Simulation summary

Formula; Space group; Functional; Remark; Result
Nb3W; Cmmm, #65; DFT (r2SCAN); -; "unit cell volume 418.1 Å³; number of atoms in the cell 24"
MgAl2Se4; P-42m, #111; hybrid DFT (HSE06); -; unit cell volume (Z = 1) 176.9 Å³
NbFeIr6; P-6m2, #187; DFT (r2SCAN); not the ground state; unit cell volume (8 atoms) 115.0 Å³
LiTaNCl; P-6m2, #187; PET-OMat-S (machine-learned potential); -; "unit cell volume 107.6 Å³; number of atoms in the cell 8"
RuIn3; P42/mnm, #136; DFT (PBE); -; unit cell volume (Z = 4) 369.4 Å³
SnFCl; P4/nmm, #129; DFT (r2SCAN); -; "unit cell volume 117.9 Å³; number of atoms in the cell 6; volume per atom 19.66 Å³"
NaLiPtBi; F-43m, #216; DFT (r2SCAN); -; "unit cell volume 303.0 Å³; number of atoms in the cell 16"
Ti2ZnB2; P-6m2, #187; DFT (r2SCAN); -; unit cell volume (Z = 1) 59.60 Å³
AuZr2; I4/mmm, #139; SevenNet-l3i5 (machine-learned potential); -; "unit cell volume 128.7 Å³; number of atoms in the cell 6"
Cd2Mn2O7; P-1; r²SCAN+U; -; unit cell volume (22 atoms) 273.9 Å³
orthorhombic lead chromate; -; PBEsol+U; -; "unit cell volume (Z = 4) 361.0 Å³; volume per atom 15.04 Å³"
PbSrZrSnO6; P4/mmm; DFT (PBEsol); -; unit cell volume (Z = 2) 276.6 Å³
KReCl6; F-43m, #216; r²SCAN+rVV10; -; "unit cell volume 882.9 Å³; number of formula units Z 4; volume per atom 27.59 Å³"
SiSb3; R-3m, #166; DFT (r2SCAN); -; "unit cell volume (hexagonal axes) 688.8 Å³; number of formula units Z 6; volume per atom 28.70 Å³"
Sr5Cr5O14; R-3m, #166; r²SCAN+U; -; unit cell volume (hexagonal axes, 72 atoms) 905.8 Å³
HfGeSi2O8; C2, #5; DFT (PBEsol); -; "unit cell volume 413.9 Å³; number of atoms in the cell 24"
Fe4C2AsSe; P-6m2, #187; DFT (r2SCAN); -; "unit cell volume (8 atoms) 91.41 Å³; volume per atom 11.43 Å³"
CaMg2S3; C2/c, #15; PET-OMAD-S (machine-learned potential); -; "unit cell volume 457.3 Å³; number of atoms in the cell 24"
Ta2Te4O13; P-1; DFT (r2SCAN); -; "unit cell volume 1107 Å³; number of atoms in the cell 76"
CePt; Cmcm; r²SCAN+D3; -; unit cell volume (Z = 4) 189.0 Å³
Li4Mg2AlSi; R-3m; DFT (r2SCAN); -; "unit cell volume (hexagonal axes) 411.8 Å³; number of atoms in the cell 24"
RbPBr3; P-1, #2; r²SCAN+rVV10; -; "unit cell volume 335.4 Å³; number of atoms in the cell 10; volume per atom 33.54 Å³"
Ag2Al2S3O; C2, #5; MACE-MPA-0 (machine-learned potential); -; "unit cell volume 336.7 Å³; number of atoms in the cell 16"
NaAgCl2; P4/mmm; HSE06+D3; -; unit cell volume (Z = 1) 83.28 Å³
Sc3In4Si2; P-62m, #189; PET-MAD-S 1.6 (machine-learned potential); -; "unit cell volume 190.9 Å³; number of atoms in the cell 9; volume per atom 21.21 Å³"
MgIr3Pt2Zn4; P4/mmm; DFT (r2SCAN); -; "unit cell volume 139.7 Å³; number of formula units Z 1; volume per atom 13.97 Å³"
Rb2ScAgF6; R-3, #148; SevenNet-l3i5 (machine-learned potential); -; "unit cell volume (hexagonal axes) 540.6 Å³; number of atoms in the cell 30"
Zr3TiSe2Te6; P2/m, #10; rVV10; -; "unit cell volume (12 atoms) 352.7 Å³; volume per atom 29.39 Å³"
SrPt2As2; P4/nmm, #129; r²SCAN+rVV10; -; unit cell volume (Z = 2) 197.7 Å³
NiBO3; R-3c, #167; r²SCAN+U; -; unit cell volume (hexagonal axes, 30 atoms) 252.0 Å³
Ti4PdAg; Cmmm, #65; SevenNet-0 (machine-learned potential); -; "unit cell volume 203.0 Å³; number of atoms in the cell 12; volume per atom 16.92 Å³"
AgAsS2; Pc, #7; DFT (PBE); -; unit cell volume (8 atoms) 172.2 Å³